DFT results

[PET-MAD-S 1.6 (machine-learned potential)] trigonal Al3Ga3P2Sb4 (space group P3m1): formation enthalpy = -0.26 eV per atom
[r²SCAN+rVV10] monoclinic C5H6N6 (space group P2/c): formation enthalpy = 0.05 eV per atom
[DFT-r2SCAN] TaSi4 (space group C222): formation enthalpy = 0.06 eV per atom
[DFT-r2SCAN] Sm2PdGa12 (space group P4/nbm): formation enthalpy = -0.46 eV per atom
[DFT-r2SCAN] monoclinic Ca2Pd3Sr2 (space group C2/m): formation enthalpy = -0.54 eV per atom
[DFT-r2SCAN] cubic AgIn12La4 (space group Im-3m): formation enthalpy = -0.56 eV per atom
[rev-vdW-DF2] rhombohedral Pd3S6Si2 (space group R-3m): formation enthalpy = -0.41 eV per atom
[DFT-r2SCAN] wurtz-stannite CdGeLi2O4: formation enthalpy = -1.93 eV per atom
[r²SCAN+rVV10] Na3ThTi2Te6 (space group C2/m): formation enthalpy = -1.11 eV per atom
[DFT-r2SCAN] tetragonal LiRbSe (space group P4/nmm): formation enthalpy = -1.38 eV per atom
[r²SCAN+D3(BJ)] monoclinic ordered Al0.5Ga0.5TaO4 (space group Cm) (remark: doubtful: it includes the strain energy of another functional's geometry): formation enthalpy = -2.94 eV per atom
[r²SCAN+rVV10] hexagonal As3Ba5Br (space group P6_3/mcm): formation enthalpy = -1.57 eV per atom
[r²SCAN+rVV10] triclinic GdNb2O6 (space group P-1): formation enthalpy = -3.15 eV per atom
[DFT-r2SCAN] monoclinic Fr2O12W3Zr (space group C2): formation enthalpy = -2.62 eV per atom
[r²SCAN+rVV10] monoclinic ordered CsTe0.5S1.5 (space group P2_1/c): formation enthalpy = -0.92 eV per atom
[DFT-r2SCAN] Mn2Pd8Bi (space group C2/m): formation enthalpy = -0.33 eV per atom
[r²SCAN+rVV10] triclinic Ba2C2I (space group P-1): formation enthalpy = -0.79 eV per atom
[DFT-r2SCAN] Mn5Ga2Al (space group I4/mmm): formation enthalpy = -0.20 eV per atom
[PET-OMAD-S (machine-learned potential)] triclinic As3CdIn2PSn (space group P1): formation enthalpy = -0.13 eV per atom
[PET-MAD-S 1.6 (machine-learned potential)] In3Ga3Sb2P4 (space group Cm): formation enthalpy = -0.30 eV per atom
[r²SCAN+U+rVV10] trigonal Cl6CrRbZn (space group P312): formation enthalpy = -1.58 eV per atom
[DFT-r2SCAN] tetragonal Si3Y5 (space group I4/mcm): formation enthalpy = -0.72 eV per atom
[vdW-DF3-opt1] orthorhombic Bi2Ru (space group Pnnm): formation enthalpy = 0.12 eV per atom
[DFT (LDA)] cesium silver bismuth chloride double perovskite (space group Fm-3m): formation enthalpy = -1.52 eV per atom